First-principles data

According to HSE06 hybrid DFT, Cs2KFeF6 double perovskite has a cell volume of 759.2 Å³, a number of formula units Z of 4 and a volume per atom of 18.98 Å³.

At the DFT-LDA level, SrSnS2 (Cm) shows a volume of the conventional unit cell of 199.4 Å³ and a number of atoms in the cell of 8.

At the GGA-PBEsol level, TaVMoO8 (Cm) shows a conventional cell volume of 291.5 Å³, a number of formula units Z of 2 and a volume per atom of 13.25 Å³.

At the GGA-PBE level, Bi2O2Se (I4/mmm) shows a volume of the unit cell of 196.9 Å³ and a number of formula units Z of 2.

At the r2SCAN meta-GGA level, ZrGeSiO6 (P2) shows a unit-cell volume (Z = 1) of 163.8 Å³ and a volume per atom of 18.20 Å³.

According to rVV10, Sn4HfS4Se6 (P3m1) has a unit-cell volume (15 atoms) of 382.3 Å³.

According to r2SCAN meta-GGA, CrIrO4 (Cmmm) has a unit cell volume of 121.6 Å³ and a number of atoms in the cell of 12.

At the r2SCAN meta-GGA level, Ca2Pt3Ga4Ge (P-4m2) shows a conventional cell volume of 189.9 Å³ and a number of formula units Z of 1.